First-principles data

r2SCAN predicts that LaSrF₅ in No. 109 has a density ρ of 5.48 g/cm³, a formation energy with respect to competing phases of 35 meV atom⁻¹ and an E_coh of 5.80 eV/atom. r2SCAN predicts that Ba2MgF6 in P-3m1 has a density ρ of 5.34 g/cm³, a formation energy with respect to competing phases of 7 meV atom⁻¹ and an E_coh of 5.30 eV/atom. PBE predicts that CuSm₂RbSe₄ in No. 63 has a density ρ of 5.69 g/cm³ and a formation energy with respect to competing phases of -23 meV atom⁻¹. PBEsol gives MgSiS₃ in No. 148 a density ρ of 2.804 g/cm³, a mean nearest-neighbour (NN) spacing of 2.338 Å, a lattice parameter a of 5.994 Å, a c-axis length of 16.96 Å and a mean distance between the sulfur site and the 3 closest atoms of 2.366 Å. r2SCAN gives BeB₂C₂ in No. 60 a density ρ of 2.17 g/cm³, a formation energy with respect to competing phases of 105 meV atom⁻¹ and an E_coh of 6.33 eV/atom. PBE gives PtRb₂P₂ in No. 63 a density ρ of 4.74 g/cm³ and an E_coh of 3.35 eV/atom. r2SCAN predicts that GaNa₂BO₄ in No. 7 has a density ρ of 3.69 g/cm³, a formation energy with respect to competing phases of 53 meV atom⁻¹ and an E_coh of 5.01 eV/atom. r2SCAN predicts that TcO₅S in No. 15 has a density ρ of 4.13 g/cm³, a formation energy with respect to competing phases of 30 meV atom⁻¹ and an E_coh of 4.76 eV/atom. r2SCAN+rVV10 gives BiAgNa₂ in No. 63 a density ρ of 5.62 g/cm³, a formation energy with respect to competing phases of 10 meV atom⁻¹ and an E_coh of 2.33 eV/atom. HSE06 predicts that Na7Lu7Cd2O16 in P222 has a density ρ of 7.50 g/cm³ and a formation energy with respect to competing phases of 20 meV atom⁻¹. PBE gives ZnWZr in No. 74 a density ρ of 10.64 g/cm³, a formation energy with respect to competing phases of 165 meV atom⁻¹, an E_coh of 5.29 eV/atom and an electronic density of states at the Fermi level N(E_F) of 0.87 per eV per atom. r2SCAN predicts that LuLaN₂ in No. 166 has a density ρ of 8.97 g/cm³ and an E_coh of 6.16 eV/atom. PBE predicts that MgLaAs in No. 194 has a density ρ of 5.29 g/cm³, a formation energy with respect to competing phases of 275 meV atom⁻¹, an E_coh of 3.67 eV/atom and an electronic density of states at the Fermi level N(E_F) of 0.45 per eV per atom. r2SCAN predicts that Li₄PO₄F in No. 4 has a density ρ of 2.44 g/cm³, a formation energy with respect to competing phases of 4 meV atom⁻¹ and an E_coh of 4.89 eV/atom. PBE gives HgAgSbTe₃ in No. 9 a density ρ of 6.18 g/cm³, a formation energy with respect to competing phases of 55 meV atom⁻¹ and an E_coh of 2.17 eV/atom. r2SCAN gives CuLi₂BN₂ in No. 164 a density ρ of 2.76 g/cm³ and an E_coh of 4.42 eV/atom. r2SCAN predicts that OsCrPb₂O₆ in No. 225 has a density ρ of 10.29 g/cm³, a formation energy with respect to competing phases of 55 meV atom⁻¹ and an E_coh of 4.92 eV/atom. r2SCAN+D4 predicts that Se₂S₁₄I₂ in No. 2 has a density ρ of 2.64 g/cm³. r2SCAN gives FeMnY₂O₆ in No. 14 a density ρ of 5.69 g/cm³, a formation energy with respect to competing phases of 6 meV atom⁻¹ and an E_coh of 6.23 eV/atom. r2SCAN+U gives Mn₂F₅ in No. 71 a density ρ of 3.56 g/cm³ and a formation energy with respect to competing phases of 42 meV atom⁻¹. In experiments on Mn2F5 (phase not stated), the density is 3.93 g/cm³ (powder, X-ray density from the cell, X-ray diffraction). r2SCAN predicts that VBaF₄ in No. 36 has a density ρ of 4.75 g/cm³, a formation energy with respect to competing phases of 0 meV atom⁻¹ and an E_coh of 5.33 eV/atom. r2SCAN gives HfMnAs2 in Pnnm a density ρ of 8.11 g/cm³, a formation energy with respect to competing phases of 57 meV atom⁻¹, an E_coh of 4.61 eV/atom and an electronic density of states at the Fermi level N(E_F) of 0.38 per eV per atom. PBEsol predicts that AlSb (+4.5% biaxial strain in the (001) plane) has a density ρ of 4.071 g/cm³, a mean nearest-neighbour (NN) spacing of 2.706 Å, a minimum first-shell coordination distance d_min of Al of 2.706 Å, a longest Al bond length in the first coordination shell of 2.706 Å and a strain along the (001) plane normal of -4.705 %. When unstrained AlSb (F-43m) is measured, the density is 4.18 g/cm³ (solid at its melting point). PBE gives LiGaSiO4 in I-4 a density ρ of 3.26 g/cm³, a formation energy with respect to competing phases of 31 meV atom⁻¹ and an E_coh of 5.38 eV/atom. PBE predicts that U₂Li₃N₅ in No. 65 has a density ρ of 7.11 g/cm³, a formation energy with respect to competing phases of -115 meV atom⁻¹ and an E_coh of 5.49 eV/atom. PBEsol predicts that ZnLa₂BaO₅ in No. 140 has a density ρ of 6.92 g/cm³. r2SCAN predicts that Li3ZnH5 in I4/mcm has a density ρ of 1.86 g/cm³ and an E_coh of 2.22 eV/atom. r2SCAN+rVV10 predicts that VMn₂LiO₆ in No. 146 has a density ρ of 4.61 g/cm³, a formation energy with respect to competing phases of 26 meV atom⁻¹ and an E_coh of 5.39 eV/atom. r2SCAN+rVV10 predicts that CaMg4CdP4 in P-3m1 has a density ρ of 3.00 g/cm³, a formation energy with respect to competing phases of 43 meV atom⁻¹ and an E_coh of 3.33 eV/atom. PBEsol gives Dy2Rh2CuBi2 in P-4m2 a density ρ of 11.60 g/cm³ and an electronic density of states at the Fermi level N(E_F) of 0.62 per eV per atom. r2SCAN predicts that IrRbCs₂O₆ in No. 225 has a density ρ of 5.51 g/cm³ and an E_coh of 3.75 eV/atom. PBE predicts that IrCuB in Fdd2 has a density ρ of 12.38 g/cm³, a formation energy with respect to competing phases of -39 meV atom⁻¹, an E_coh of 5.89 eV/atom and an electronic density of states at the Fermi level N(E_F) of 0.18 per eV per atom.